Simulation summary

La3Si3Sb (space group Cmcm) by DFT (r2SCAN) → conventional cell volume 759.1 Å³, number of atoms in the cell 28
LaCBr (space group C2/m, no. 12) by r²SCAN+rVV10 → conventional cell volume 302.3 Å³, number of formula units Z 4, volume per atom 25.19 Å³
ScLaSe3 (space group Pnma, no. 62) by DFT (r2SCAN) → conventional cell volume (20 atoms) 519.0 Å³, volume per atom 25.95 Å³
Ta3Ba2NaO10 (space group P4/mmm, no. 123) by DFT (r2SCAN) → conventional cell volume 242.6 Å³, number of formula units Z 1
Sc2TiGa (space group P4/mmm) by DFT-PBEsol → conventional cell volume (4 atoms) 76.31 Å³
Zn2CdMgO4 (space group R3m, no. 160) by DFT-PBEsol → conventional cell volume (hexagonal axes) 306.9 Å³, number of atoms in the cell 24
Cu2UP2 (space group P-3m1, no. 164) by DFT-PBEsol → conventional cell volume 80.79 Å³, number of atoms in the cell 5
AgIO3 (space group I4/m, no. 87) by DFT (r2SCAN) → conventional cell volume (Z = 8) 712.0 Å³
TaRu3C (space group Pm-3m) by DFT (r2SCAN) → conventional cell volume 65.25 Å³, number of formula units Z 1
InRhFeHf (space group P42/mmc, no. 131) by DFT (r2SCAN) → conventional cell volume 125.9 Å³, number of atoms in the cell 8, volume per atom 15.73 Å³
SrNi2Ge2 (space group P4/nmm) by DFT (r2SCAN) → conventional cell volume 172.4 Å³, number of formula units Z 2, volume per atom 17.24 Å³
CuPdV3 (space group Fmm2, no. 42) by vdW-DF2 → conventional cell volume 288.1 Å³, number of formula units Z 4, volume per atom 14.41 Å³
La4Te3 (space group I-43d, no. 220) by r²SCAN+rVV10 → conventional cell volume (Z = 4) 882.3 Å³
Mo3Ir (space group Pm-3n) by DFT (r2SCAN) → conventional cell volume (Z = 2) 122.6 Å³
GaInPdBa (space group R3m, no. 160) by DFT (r2SCAN) → conventional cell volume (hexagonal axes, 12 atoms) 323.8 Å³
In4TeSSe2 (space group Cm, no. 8) by PET-MAD-S 1.6+D3(BJ) (machine-learned potential) → conventional cell volume 481.2 Å³, number of atoms in the cell 16
MgMn2O4 (space group Imma) by r²SCAN+U → conventional cell volume (28 atoms) 297.6 Å³
B3NAs2 (space group P3m1, no. 156) by DFT-PBEsol → conventional cell volume 133.4 Å³, number of atoms in the cell 12
Ta2La2O9 (space group C2/m, no. 12) by vdW-DF2 → conventional cell volume 410.9 Å³, number of formula units Z 2, volume per atom 15.80 Å³
Zn2PbMgSe4 (space group I-42m, no. 121) by MACE-MPA-0 (machine-learned potential) → conventional cell volume 453.1 Å³, number of atoms in the cell 16
Fe3CoPd2Ni6 (space group P4mm) by DFT (r2SCAN) → conventional cell volume (12 atoms) 140.4 Å³
In2Ti3N2 (space group P-3m1, no. 164) by DFT (r2SCAN) → conventional cell volume 99.47 Å³, number of atoms in the cell 7
LiRbTeBr6 (space group P312, no. 149) by DFT (r2SCAN) → conventional cell volume 331.1 Å³, number of atoms in the cell 9, volume per atom 36.78 Å³
TaCo2Si2 (space group I4/mmm, no. 139) by DFT-PBEsol → conventional cell volume 123.9 Å³, number of atoms in the cell 10
KLu(C2O4)2·4H2O (space group I41/a, no. 88) by r²SCAN+rVV10 → conventional cell volume 1098 Å³, number of formula units Z 4
ordered RbBr0.75I0.25 (space group Cmmm, no. 65) by PET-OMAD-S (machine-learned potential) → conventional cell volume 674.7 Å³, number of atoms in the cell 16
fcc Tc by DFT-PBEsol → conventional cell volume (4 atoms) 56.10 Å³
VFeCo4Ga2 (space group R-3m) by DFT (r2SCAN) → conventional cell volume (hexagonal axes) 279.8 Å³, number of formula units Z 3
Pd2MgLi2 (space group R-3m, no. 166) by rev-vdW-DF2 → conventional cell volume (hexagonal axes) 224.8 Å³, number of atoms in the cell 15
MgAg2SiSe3S (space group Cm, no. 8) by DFT (r2SCAN) → conventional cell volume (16 atoms) 387.0 Å³
Ge (space group Ia-3, no. 206) by GFN1-xTB (tight binding) → conventional cell volume 361.1 Å³, number of atoms in the cell 16
ordered Mo0.5W0.5Co2 (space group F-43m, no. 216) by PET-OMat-S (machine-learned potential) → conventional cell volume 287.8 Å³, number of atoms in the cell 24, volume per atom 11.99 Å³